First-principles data

compound	symmetry	system	theory	remark	theoretical band gap [eV]	lab value
palladium thiophosphate	P-3m1, No. 164	-	SCAN	-	1.80	optical gap = 2.2 eV (approximate value)
SmCsSe<sub>2</sub>	R-3m, No. 166	-	HSE	4f levels left out	2.55	-
BN	F-43m	+1% biaxial strain in the (111) plane, other dimensions held	GGA-PBEsol	-	4.23	unstrained BN (cubic, F-43m): band gap = 6.1 eV
W<sub>4</sub>Nb	C2/m, No. 12	-	HSE	-	0.00	-
SrBaTe<sub>2</sub>	R-3m, No. 166	-	HSE	-	2.32	-
Sn<sub>3</sub>Y<sub>5</sub>N<sub>8</sub>	R-3m, No. 166	-	HSE	-	0.00	-
Na3YNp2Se6	C2/m	-	HSE	-	1.50	-
AlZnRhIr	F-43m, No. 216	-0.8% biaxial strain in the (110) plane	HSE	-	0.00	-
PbRb<sub>2</sub>I<sub>2</sub>Br<sub>2</sub>	I4/mmm, No. 139	-	HSE	-	2.63	-
HfCoF<sub>6</sub>	C2/m, No. 12	-	HSE	-	5.21	-
Ti<sub>2</sub>Ga<sub>2</sub>La<sub>8</sub>O<sub>19</sub>	Pm, No. 6	-	HSE	-	4.05	-
CoNi<sub>2</sub>AgF<sub>8</sub>	Cmmm, No. 65	-	r²SCAN+U	-	0.07	-
MoTi<sub>3</sub>Si<sub>2</sub>	P-3m1, No. 164	-	rev-vdW-DF2	-	0.00	-
Ga<sub>2</sub>AuPd<sub>6</sub>	Fmmm, No. 69	-	r²SCAN	-	0.00	-
Cu<sub>4</sub>PdSr	P-6m2, No. 187	+1.5% biaxial strain in the (0001) plane, other dimensions held	HSE	-	0.00	-
Ag<sub>3</sub>La<sub>3</sub>As<sub>4</sub>	I-43d, No. 220	-	HSE	-	1.26	-
SnGa<sub>2</sub>MgN<sub>4</sub>	I-42m, No. 121	-	GW (G₀W₀@HSE06)	-	2.99	-
PbVO2(SeO3)F	Pbca	on the r2SCAN structure	HSE	-	4.07	PbVO2(SeO3)F (orthorhombic): band gap = 2.69 eV
ZnYPO	P4/nmm, No. 129	-	HSE	-	2.04	-
U<sub>2</sub>Tl<sub>2</sub>O<sub>7</sub>	C2/m, No. 12	-	HSE	-	3.14	-
SiN<sub>2</sub>S<sub>3</sub>O<sub>14</sub>	P321, No. 150	-	HSE	-	2.87	-
C6H10CdCl4N2	P21/c	-	r²SCAN+rVV10	-	4.17	-
C10H17NO	P-1	-	r²SCAN+rVV10	-	3.39	-
CuNiLaP<sub>2</sub>	I-4m2, No. 119	-	HSE	-	0.00	-
stannite-type GaCuZn<sub>2</sub>S<sub>4</sub>	-	-	HSE12s	-	2.86	-
BiO2	C2/c	-	DD-RSH-CAM with spin-orbit coupling	-	2.87	optical gap = 2.0 eV (monoclinic, powder, UV-Vis diffuse reflectance)
Ca1 H4 Pt1	Immm, No. 71	-	GGA-PBEsol	-	0.76	-
N2 Pd1 Rh1 Sr2	Pmmm, No. 47	-	r²SCAN	-	0.00	-
CuKH<sub>2</sub>	C2/m, No. 12	-	r²SCAN	-	1.52	-
La2GdV2N6	I4/mmm	-	HSE	-	0.00	-
As<sub>4</sub>Se<sub>5</sub>	P2<sub>1</sub>/m, No. 11	on the lattice of As4S5	HSE06+D3	-	1.91	-
AuTa	Cmme, No. 67	-	HSE	-	0.00	-